DFT results

| compound | space group | functional | result |
|---|---|---|---|
| monoclinic NbW₃Se₂Te₆ | Pm | PBE+D3(BJ) | cell volume 283.2 Å³; number of formula units Z 1 |
| trigonal La₂Ag₂SiSn | P3m1 | BEEF-vdW | volume of the unit cell 154.1 Å³; number of formula units Z 1; volume per atom 25.69 Å³ |
| hexagonal Zn₃Mg₃Ca₂Ge₃ | P6̄2m | r2SCAN | volume of the unit cell (Z = 1) 225.1 Å³ |
| Ti6AgSb2 | P-62m | HISS+SOC | cell volume (9 atoms) 161.7 Å³ |